Computed values

Calculations on Ba3TaAs3O (Pnma, #62) (temperature: 300) with PBEsol yield a maximum directional κ_lat at room temperature from the phonon BTE with PBEsol force constants of 2.26 W/m·K, an average lattice thermal conductivity of the isotopically pure crystal at room temperature (BTE, PBEsol) of 1.82 W/m·K, a 4ph share of the total scattering rate of heat-carrying phonons in a PBEsol phonon BTE calculation at room temperature of 6.0 %, a Λ50 (PBEsol phonon BTE, 300 K) of 20.9 nm, an a-axis lattice thermal conductivity at room temperature (BTE, PBEsol) of 2.26 W/m·K and a κph,b (300 K, PBEsol BTE) of 1.95 W/m·K.